| formula | symmetry | theory | result |
|---|---|---|---|
| Ba3SrPt3 | R-3 | r2SCAN meta-GGA | field gradient Vzz (Ba) 5.08 ×10²¹ V/m²; field gradient's asymmetry (Ba) 0.95; quadrupole coupling size (Ba) 29.0 MHz; highest NQR line (Ba) 16.5 MHz; field gradient Vzz (Sr) 6.38 ×10²¹ V/m²; field gradient's asymmetry (Sr) 0.00 |
| scandium tungsten carbide Sc2WC3 | Pbam | r2SCAN meta-GGA | field gradient Vzz (W) 29.1 ×10²¹ V/m²; field gradient's asymmetry (W) 0.17 |
| H2Hg3K2O10V2 | C2/m | r2SCAN meta-GGA | field gradient Vzz (K) -1.32 ×10²¹ V/m²; field gradient's asymmetry (K) 0.79; quadrupole coupling size (K) 1.92 MHz; highest NQR line (K) 1.05 MHz; field gradient Vzz (V) -3.90 ×10²¹ V/m²; field gradient's asymmetry (V) 0.37 |
| lanthanum rhodium silicide LaRh2Si2 | P4/nmm | r2SCAN meta-GGA | field gradient Vzz (La) 4.65 ×10²¹ V/m²; field gradient's asymmetry (La) 0.00; quadrupole coupling size (La) 23.2 MHz; highest NQR line (La) 4.96 MHz |
| Cs2Rb5Au3O2 | I4/mmm | r2SCAN meta-GGA | field gradient Vzz (Cs) -14.1 ×10²¹ V/m²; field gradient's asymmetry (Cs) 0.00; quadrupole coupling size (Cs) 1.17 MHz; highest NQR line (Cs) 0.251 MHz; field gradient's asymmetry (O) 0.00 |
| Br6GeRb4 | R-3c | r2SCAN+rVV10 | field gradient Vzz (Ge) -0.29 ×10²¹ V/m²; field gradient's asymmetry (Ge) 0.00; quadrupole coupling size (Ge) 1.38 MHz; highest NQR line (Ge) 0.230 MHz; field gradient Vzz (Br) 14.2 ×10²¹ V/m²; field gradient's asymmetry (Br) 0.18 |
| barium aluminum silicide Ba3Al2Si3 | Cmcm | r2SCAN meta-GGA | field gradient Vzz (Al) 0.86 ×10²¹ V/m²; field gradient's asymmetry (Al) 0.42; quadrupole coupling size (Al) 3.04 MHz; highest NQR line (Al) 0.883 MHz |
| yttrium rhodium copper silicide Y2Rh2CuSi3 | Amm2 | r2SCAN meta-GGA | field gradient Vzz (Cu) 3.56 ×10²¹ V/m²; field gradient's asymmetry (Cu) 0.42; quadrupole coupling size (Cu) 18.9 MHz; highest NQR line (Cu) 9.74 MHz |
| lithium lanthanum zinc germanide LiLaZn2Ge2 | P-3m1 | r2SCAN meta-GGA | field gradient Vzz (Li) 0.00 ×10²¹ V/m²; field gradient Vzz (La) 1.55 ×10²¹ V/m²; field gradient's asymmetry (La) 0.00; quadrupole coupling size (La) 7.70 MHz; highest NQR line (La) 1.65 MHz; field gradient Vzz (Zn) 4.00 ×10²¹ V/m² |
| MgO8P2SrV | P-1 | r2SCAN+U | field gradient Vzz (Sr) 6.77 ×10²¹ V/m²; field gradient's asymmetry (Sr) 0.89; quadrupole coupling size (Sr) 49.9 MHz; highest NQR line (Sr) 7.76 MHz; field gradient Vzz (Mg) -2.03 ×10²¹ V/m²; field gradient's asymmetry (Mg) 0.38 |
| intermetallic Y5Fe2Au | I4/mcm | r2SCAN meta-GGA | field gradient Vzz (Fe) -2.51 ×10²¹ V/m²; field gradient's asymmetry (Fe) 0.30 |
| rubidium strontium tantalum selenide RbSrTaSe4 | P2_1/m | r2SCAN+rVV10 | field gradient Vzz (Rb) 1.19 ×10²¹ V/m²; field gradient's asymmetry (Rb) 0.79; quadrupole coupling size (Rb) 3.85 MHz; highest NQR line (Rb) 2.11 MHz; field gradient Vzz (Sr) 3.78 ×10²¹ V/m²; field gradient's asymmetry (Sr) 0.44 |
| potassium zirconium tungsten oxide K2ZrW3O12 | R-3m | r2SCAN meta-GGA | field gradient Vzz (K) 0.31 ×10²¹ V/m²; field gradient's asymmetry (K) 0.00; quadrupole coupling size (K) 0.451 MHz; highest NQR line (K) 0.226 MHz; field gradient Vzz (Zr) -1.03 ×10²¹ V/m²; field gradient's asymmetry (Zr) 0.00 |
| intermetallic Zr3RuZn2 | P-3m1 | r2SCAN meta-GGA | field gradient Vzz (Ru) 1.40 ×10²¹ V/m²; field gradient's asymmetry (Ru) 0.00; quadrupole coupling size (Ru) 15.6 MHz; highest NQR line (Ru) 4.68 MHz; field gradient Vzz (Zn) 0.06 ×10²¹ V/m²; field gradient's asymmetry (Zn) 0.00 |
| sodium zinc aluminum fluoride NaZnAlF6 | P-31c | r2SCAN meta-GGA | field gradient Vzz (Na) -0.102 ×10²¹ V/m²; field gradient's asymmetry (Na) 0.00; quadrupole coupling size (Na) 0.257 MHz; highest NQR line (Na) 0.128 MHz; field gradient Vzz (Zn) 2.69 ×10²¹ V/m²; field gradient's asymmetry (Zn) 0.00 |
| intermetallic MgSn2 | R-3m | r2SCAN meta-GGA | field gradient Vzz (Mg) -0.67 ×10²¹ V/m²; field gradient's asymmetry (Mg) 0.00; quadrupole coupling size (Mg) 3.21 MHz; highest NQR line (Mg) 0.964 MHz; field gradient Vzz (Sn) -2.42 ×10²¹ V/m²; field gradient's asymmetry (Sn) 0.00 |
| RbHf2Br9 | P2/c | r2SCAN+rVV10 | field gradient Vzz (Rb) 0.82 ×10²¹ V/m²; field gradient's asymmetry (Rb) 0.28; quadrupole coupling size (Rb) 2.66 MHz; highest NQR line (Rb) 1.35 MHz; field gradient Vzz (Hf) 4.16 ×10²¹ V/m²; field gradient's asymmetry (Hf) 0.57 |
| In2UI4Cl2 | C2/m | r2SCAN+rVV10 | field gradient Vzz (In) 0.59 ×10²¹ V/m²; field gradient's asymmetry (In) 0.63; quadrupole coupling size (In) 11.0 MHz; highest NQR line (In) 1.78 MHz; field gradient Vzz (I) -9.36 ×10²¹ V/m²; field gradient's asymmetry (I) 0.17 |
| K2S6Sb2U | C2/m | r2SCAN+rVV10 | field gradient Vzz (K) -1.62 ×10²¹ V/m²; field gradient's asymmetry (K) 0.33; quadrupole coupling size (K) 2.37 MHz; highest NQR line (K) 1.21 MHz; field gradient Vzz (Sb) -2.87 ×10²¹ V/m²; field gradient's asymmetry (Sb) 0.84 |
| Mg3Ge2O5(OH)4 | P31m | r2SCAN+rVV10 | field gradient Vzz (Mg) 0.85 ×10²¹ V/m²; field gradient's asymmetry (Mg) 0.33; quadrupole coupling size (Mg) 4.07 MHz; highest NQR line (Mg) 1.20 MHz; field gradient Vzz (Ge) -6.09 ×10²¹ V/m²; field gradient's asymmetry (Ge) 0.00 |
| intermetallic Ca2MgAu3Al4 | P-4m2 | r2SCAN meta-GGA | field gradient Vzz (Ca) 1.66 ×10²¹ V/m²; field gradient's asymmetry (Ca) 0.28; quadrupole coupling size (Ca) 1.64 MHz; highest NQR line (Ca) 0.349 MHz; field gradient Vzz (Mg) -0.68 ×10²¹ V/m²; field gradient's asymmetry (Mg) 0.00 |
| GeH2O4Sr | I-42d | r2SCAN meta-GGA | field gradient Vzz (Sr) 0.084 ×10²¹ V/m²; field gradient's asymmetry (Sr) 0.00; quadrupole coupling size (Sr) 0.620 MHz; highest NQR line (Sr) 0.103 MHz; field gradient Vzz (Ge) -1.04 ×10²¹ V/m²; field gradient's asymmetry (Ge) 0.00 |
| gadolinium ruthenium germanide Gd3Ru2Ge3 | Cmcm | r2SCAN meta-GGA | field gradient Vzz (Ru) -5.23 ×10²¹ V/m²; field gradient's asymmetry (Ru) 0.47; quadrupole coupling size (Ru) 58.2 MHz; highest NQR line (Ru) 16.8 MHz |
| Y2MgIn2 | P4/mbm | r2SCAN meta-GGA | field gradient Vzz (In) -11.5 ×10²¹ V/m²; field gradient's asymmetry (In) 0.43; quadrupole coupling size (In) 214 MHz; highest NQR line (In) 35.1 MHz |
| cesium lithium telluride CsLiTe2 | I-42d | r2SCAN+rVV10 | field gradient Vzz (Cs) 0.44 ×10²¹ V/m²; field gradient's asymmetry (Cs) 0.00; quadrupole coupling size (Cs) 0.037 MHz; highest NQR line (Cs) 0.008 MHz; field gradient Vzz (Li) -0.07 ×10²¹ V/m²; field gradient's asymmetry (Li) 0.00 |
| Ti8CuC4 | C2/m | r2SCAN meta-GGA | field gradient Vzz (Cu) 1.52 ×10²¹ V/m²; field gradient's asymmetry (Cu) 0.73; quadrupole coupling size (Cu) 8.10 MHz; highest NQR line (Cu) 4.39 MHz |
| C14H9F3N4O | P-1 | r2SCAN+rVV10 | field gradient Vzz (O) -12.6 ×10²¹ V/m²; field gradient's asymmetry (O) 0.72; quadrupole coupling size (O) 7.82 MHz; highest NQR line (O) 2.17 MHz |
| Ge | I4/mmm | r2SCAN meta-GGA | field gradient Vzz (Ge) 2.71 ×10²¹ V/m²; field gradient's asymmetry (Ge) 0.02; quadrupole coupling size (Ge) 12.8 MHz; highest NQR line (Ge) 2.14 MHz |
| calcium tin oxide Ca6SnO8 | Fm-3m | r2SCAN meta-GGA | field gradient Vzz (Ca) 2.52 ×10²¹ V/m²; field gradient's asymmetry (Ca) 0.65; quadrupole coupling size (Ca) 2.48 MHz; highest NQR line (Ca) 0.509 MHz; field gradient Vzz (Sn) 0.00 ×10²¹ V/m² |
| gallium chromium niobium oxide GaCrNbO6 | P4_2nm | r2SCAN+U | field gradient Vzz (Ga) 1.83 ×10²¹ V/m²; field gradient's asymmetry (Ga) 0.32; quadrupole coupling size (Ga) 7.57 MHz; highest NQR line (Ga) 3.85 MHz; field gradient Vzz (Cr) -8.27 ×10²¹ V/m²; field gradient's asymmetry (Cr) 0.42 |
| Al2MnPdPt2Ti2 | P-4m2 | r2SCAN meta-GGA | field gradient Vzz (Ti) -0.25 ×10²¹ V/m²; quadrupole coupling size (Ti) 1.48 MHz; highest NQR line (Ti) 0.316 MHz; field gradient Vzz (Mn) -0.16 ×10²¹ V/m²; field gradient's asymmetry (Mn) 0.00 |
| intermetallic ScHfAg4 | P4/mmm | r2SCAN meta-GGA | field gradient Vzz (Sc) 0.64 ×10²¹ V/m²; field gradient's asymmetry (Sc) 0.00; quadrupole coupling size (Sc) 3.43 MHz; highest NQR line (Sc) 0.735 MHz; field gradient Vzz (Hf) 7.17 ×10²¹ V/m²; field gradient's asymmetry (Hf) 0.00 |